{"compound": "Hg5O4Cl2", "space_group": "Ibam", "method": "r2SCAN", "electron density of states mass [m_e]": 0.27, "effective density of conduction states at 300 K [per cm³]": 3.6e+18, "distance to the next conduction band [eV]": 2.15, "hole mass [m_e]": 1.5, "hole density of states mass [m_e]": 4.3, "effective density of valence states at 300 K [per cm³]": 2.2e+20}
{"compound": "C12H28Cs2MgN12O22", "space_group": "P-1", "method": "r²SCAN+rVV10", "electron density of states mass [m_e]": 4.5, "effective density of conduction states at 300 K [per cm³]": 2.4e+20, "distance to the next conduction band [eV]": 0.12, "hole mass [m_e]": 21, "hole density of states mass [m_e]": 9.7, "effective density of valence states at 300 K [per cm³]": 7.5e+20}
{"compound": "scandium(III) telluride (Sc2Te3)", "space_group": "P-31c", "method": "r²SCAN+rVV10", "electron density of states mass [m_e]": 2.9, "effective density of conduction states at 300 K [per cm³]": 1.3e+20, "distance to the next conduction band [eV]": 0.00, "hole mass [m_e]": 0.28, "hole density of states mass [m_e]": 0.49, "effective density of valence states at 300 K [per cm³]": 8.5e+18}
{"compound": "FrVBr3", "space_group": "P63/mmc", "method": "r²SCAN+U+rVV10", "electron density of states mass [m_e]": 4.5, "effective density of conduction states at 300 K [per cm³]": 2.4e+20, "distance to the next conduction band of its spin [eV]": 0.00, "hole mass [m_e]": 9.0, "hole density of states mass [m_e]": 14, "effective density of valence states at 300 K [per cm³]": 1.3e+21}
{"compound": "K10Be4O9", "space_group": "P-1", "method": "r2SCAN", "electron density of states mass [m_e]": 0.47, "effective density of conduction states at 300 K [per cm³]": 8.2e+18, "distance to the next conduction band [eV]": 1.86, "hole mass [m_e]": 21, "hole density of states mass [m_e]": 12, "effective density of valence states at 300 K [per cm³]": 1.1e+21}
{"compound": "Rb3YSc2Se6", "space_group": "C2/m", "method": "r²SCAN+rVV10", "electron density of states mass [m_e]": 1.6, "effective density of conduction states at 300 K [per cm³]": 5.1e+19, "distance to the next conduction band [eV]": 0.22, "hole mass [m_e]": 0.67, "hole density of states mass [m_e]": 1.3, "effective density of valence states at 300 K [per cm³]": 3.8e+19}
{"compound": "CuC6H8O4·2H2O", "space_group": "P-1", "method": "r²SCAN+rVV10", "electron density of states mass [m_e]": 5.1, "effective density of conduction states at 300 K [per cm³]": 2.9e+20, "distance to the next conduction band of its spin [eV]": 3.04, "distance to the conduction bottom of the other spin [eV]": 3.08, "hole mass [m_e]": 2.4, "hole density of states mass [m_e]": 2.4}
{"compound": "(H3O)SO3F", "space_group": "Pnma", "method": "r²SCAN+rVV10", "electron density of states mass [m_e]": 0.57, "effective density of conduction states at 300 K [per cm³]": 1.1e+19, "distance to the next conduction band [eV]": 1.60, "hole mass [m_e]": 6.6, "hole density of states mass [m_e]": 9.5, "effective density of valence states at 300 K [per cm³]": 7.3e+20}
{"compound": "CsCuBrF2", "space_group": "Cmcm", "method": "r2SCAN", "electron density of states mass [m_e]": 5.4, "effective density of conduction states at 300 K [per cm³]": 3.2e+20, "distance to the next conduction band of its spin [eV]": 4.50, "hole mass [m_e]": 1.1, "hole density of states mass [m_e]": 4.0, "effective density of valence states at 300 K [per cm³]": 2e+20}
{"compound": "Ca2CoWO6", "space_group": "C2/m", "method": "r²SCAN+U", "electron density of states mass [m_e]": 3.8, "effective density of conduction states at 300 K [per cm³]": 1.9e+20, "distance to the next conduction band of its spin [eV]": 0.30, "hole mass [m_e]": 4.4, "hole density of states mass [m_e]": 5.8, "effective density of valence states at 300 K [per cm³]": 3.5e+20}
{"compound": "EuTiF6", "space_group": "Fm-3m", "method": "r2SCAN", "electron density of states mass [m_e]": 8.0, "effective density of conduction states at 300 K [per cm³]": 5.7e+20, "distance to the next conduction band of its spin [eV]": 0.00, "distance to the conduction bottom of the other spin [eV]": 0.47, "hole density of states mass [m_e]": 42, "effective density of valence states at 300 K [per cm³]": 6.9e+21}
{"compound": "Tl4Sc3NpSe8", "space_group": "R-3m", "method": "r²SCAN+rVV10", "electron density of states mass [m_e]": 2.1, "effective density of conduction states at 300 K [per cm³]": 7.6e+19, "distance to the next conduction band of its spin [eV]": 0.00, "hole mass [m_e]": 1.0, "hole density of states mass [m_e]": 2.3, "effective density of valence states at 300 K [per cm³]": 9e+19}